Simulation summary

Within r²SCAN+rVV10 with HSE06 band edges, O$_\text{As}$ in BeCdSn$_2$As$_4$ (I$\bar{4}$, no. 82) (in the growth that favours it most) is found to have a ΔE$_f$(q = +1) with the Fermi energy at the VBM of 3.64 eV, a ΔE$_f$(q = 0) with the Fermi energy at the VBM of 3.64 eV and a ΔE$_f$(q = -1) with the Fermi energy at the VBM of 3.84 eV.
Within r²SCAN+rVV10 with HSE06 band edges, O$_\text{Se}$ in zinc blende magnesium selenide (in the growth that favours it most) is found to have a ΔE$_f$(q = +1) with the Fermi energy at the VBM of 1.28 eV, a ΔE$_f$(q = 0) with the Fermi energy at the VBM of 1.61 eV and a ΔE$_f$(q = -1) with the Fermi energy at the VBM of 5.55 eV.
Within r²SCAN+rVV10 with HSE06 band edges, F on Se's site in Mg2TeSe (P3m1) (in the growth that favours it most) is found to have a ΔE$_f$(q = +1) with the Fermi energy at the VBM of -0.23 eV, a ΔE$_f$(q = 0) with the Fermi energy at the VBM of 2.00 eV and a ΔE$_f$(q = -1) with the Fermi energy at the VBM of 4.24 eV.
F vacancy in VOF3 (P21/c) (site 4e at 0.41 0.61 0.81, in equilibrium with the phases into which the crystal would decompose) was studied in r²SCAN+rVV10 with HSE06 band edges (remark: further charges may be stable), where its ΔE$_f$(q = +1) with the Fermi energy at the VBM equals -1.80 eV, its ΔE$_f$(q = 0) with the Fermi energy at the VBM equals 1.44 eV and its ΔE$_f$(q = -1) with the Fermi energy at the VBM equals 6.70 eV.